Simulation summary

Y3Pd12Ag [P4/mmm]; r²SCAN; modulus of elasticity in shear: 48.7 GPa; elastic modulus (E): 131 GPa; Poisson's ratio σ: 0.35; density: 10.2 g cm⁻³; bulk modulus (K): 141 GPa; universal anisotropy: 1.1
CuCo2O4 (copper cobaltite) [Imma, orthorhombic], at 300 K; r2SCAN+U; lattice thermal conductivity along the a axis within a single 100 nm grain: 19 W/(m·K); grain-interior phonon thermal conductivity parallel to b at 100 nm grain size: 16 W/(m·K); grain-interior phonon thermal conductivity parallel to c at 100 nm grain size: 16 W/(m·K)
PtS6SnZr [P3m1, trigonal], +0.5% biaxial strain in the (0001) plane; r2SCAN+D3(BJ); calculated lowest direct bandgap: 1.467 eV
4H-carborundum [P63mc, hexagonal], antisite carbon on the silicon sublattice complexed with vanadium substituting for silicon; r²SCAN; E_rel (lowest found at r = 4.36 Å, q = +1, zero at the nearest pair): 0.03 eV
FeHf3Pd12 [P4/mmm, tetragonal]; r²SCAN; magnitude of the Fe spin magnetic moment with spin-orbit coupling: 3.67 μB
K3NpO9Pu2 [Cm, monoclinic]; r2SCAN+U; magnetic moment: 0.00 μ_B/atom
Ca2Mg4Zn3 [C2/m, monoclinic]; r²SCAN; formation energy from the elements: -0.09 eV per atom
Co3Fe2Mn [P4/mmm, tetragonal], -2.4% biaxial strain in the (110) plane; r²SCAN (remark: without LO-TO splitting); highest optical phonon frequency at Γ: 346 cm-1
Cu2O3 [R-3c]; r²SCAN; ω_max: 593 cm-1; centroid of the phonon DOS: 366 cm-1; Debye temperature from the mean phonon frequency: 702 K; largest gap in the phonon spectrum: 0 cm-1; vibrational zero-point energy: 68.0 meV/atom; specific heat at constant volume at 298 K: 0.544 J g⁻¹ K⁻¹
Mn5Sn7 [I4mm, tetragonal], (101) facet, outermost layer a half-occupied layer of Sn, subsurface Mn; r²SCAN; E_vac − E_F: 4.38 eV
Na2O3P [C2/m, monoclinic], (001) facet; r²SCAN; specific surface energy: 0.41 J m⁻²
C2Ge6Si7Sn [Imm2, orthorhombic], neutral O_i, 32-atom cell; N12; density of states N(E) averaged over approximately E_F ± 0.4 eV: 0.168 states/eV per atom